Calculated properties

At the DFT-PBE level, AlCu [R-3m] shows a unit cell volume (hexagonal axes, 6 atoms) of 83.27 Å³ and a volume per atom of 13.88 Å³.
According to vdW-DF3-opt2, ZrS3 [P21/m] has a unit cell volume of 164.6 Å³ and a number of atoms in the cell of 8.
At the MACE-MPA-0 (machine-learned potential) level, V5Re6Si [Cmmm] shows a unit cell volume of 332.7 Å³, a number of atoms in the cell of 24 and a volume per atom of 13.86 Å³.
At the DFT-PBEsol level, hafnium carbide (HfC) [Immm, orthorhombic] shows a unit cell volume of 49.20 Å³ and a number of formula units Z of 2.
According to PET-OMat-S+D3(BJ) (machine-learned potential), InSCl [P2₁/m, monoclinic] (remark: doubtful: it relaxed to a cell whose proportions differ from the given one's by over 8%) has a unit cell volume of 155.8 Å³, a number of atoms in the cell of 6 and a volume per atom of 25.97 Å³.
According to r2SCAN+rVV10, Ti2CBr2 [R-3m] has a unit cell volume (hexagonal axes, Z = 3) of 258.2 Å³.
At the DFT-r2SCAN level, Nb₃Ag [Cmmm, orthorhombic] shows a unit cell volume (Z = 2) of 142.0 Å³.
According to EAM (force field), ZrTaNi₄ [F4̄3m, cubic] has a unit cell volume of 312.4 Å³ and a number of atoms in the cell of 24.